Simulation summary

## InMo₆S₈ Chevrel phase
r2SCAN results
cell volume V (hexagonal axes): 835.6 Å³
number of atoms in the cell: 45